[r²SCANh] Cs2CuFeBr6 (I4/mmm): calculated electronic band gap = 1.10 eV
[DFT-HSE06] KBa3SnSb (Pmc21): calculated electronic band gap = 0.62 eV